DFT results

## tetragonal lithium barium silver arsenide (LiBaAgAs2) (I-4m2)
hybrid DFT (HSE06) results
calculated band gap: 0.00 eV

## triclinic C18H34Ge4S2 (P-1)
hybrid DFT (HSE06) results
calculated band gap: 3.18 eV

## triclinic antimony(III) bromide (P-1), at a pressure of 2 GPa
TPSSh results
calculated band gap: 2.60 eV

## orthorhombic cesium indium phosphide (Cs2InP) (Amm2)
hybrid DFT (HSE06) results
calculated band gap: 0.71 eV

## orthorhombic Na3HF2 (Immm), +0.8% [001] uniaxial strain
hybrid DFT (HSE06) results
calculated band gap: 5.81 eV

## Ti5SnTe2 (I4/mcm)
r2SCAN+rVV10 results
calculated band gap: 0.00 eV

## tetragonal cadmium zinc bromide (CdZnBr4) (I41cd)
r2SCAN+rVV10 results
calculated band gap: 3.25 eV

## cubic ytterbium zinc selenide (Yb2ZnSe4) (Fd-3m)
hybrid DFT (HSE06) results
calculated band gap: 1.18 eV

## Ba2Zn2SiSn (P-6m2)
r2SCAN+SOC results
calculated band gap: 0.00 eV

## triclinic As4S3O (P1), ε_biax = -3% in the (001) plane
r2SCAN+rVV10 results
calculated band gap: 0.81 eV

## monoclinic cesium scandium plutonium telluride (Cs3ScPu2Te6) (C2/m)
r2SCAN+rVV10 results
calculated band gap: 0.66 eV

## triclinic Re(NH3)2O(OH)2 (P1)
r2SCAN+rVV10 results
calculated band gap: 0.25 eV

## 1T-zirconium disulphide (P-3m1), structure relaxed with r2SCAN+rVV10
G0W0@r2SCAN results
calculated band gap: 1.94 eV
expt.: band gap 1.68 eV (n-type)

## cubic sodium lithium thallium chloride (Na2LiTlCl6) (Fm-3m)
DFT-PBEsol results
calculated band gap: 1.68 eV

## monoclinic Bi2Br4ICl (Cm)
DD-r2SCANH results
calculated band gap: 4.33 eV

## cubic intermetallic Ni3PdZn8 (Pm-3m)
LDA (VWN) results
calculated band gap: 0.00 eV